Calculated properties

orthorhombic AuLaS$_{2}$ (Pmma, no. 51) by PBEsol → cell volume V (Z = 2) 194.1 Å³
rhombohedral Fe$_{3}$Pt$_{2}$Mn$_{3}$ (R$\bar{3}$m, no. 166) by r2SCAN (remark: not the ground state) → cell volume V (hexagonal axes, 24 atoms) 334.4 Å³